{"formula": "Zr3NiPtAuAl3", "sg": "P-6", "xc": "r²SCAN", "product of resistivity and electron mean free path along the least favourable axis [×10⁻¹⁶ Ω m²]": 59.2}
{"formula": "SrTb2S4", "sg": "Pnma", "xc": "r²SCAN", "rms vibrational amplitude of S in the a direction at 298 K [Å]": 0.099, "rms displacement of S along the b axis at 298 K [Å]": 0.086, "root-mean-square displacement of sulfur along the c axis at 298 K [Å]": 0.093}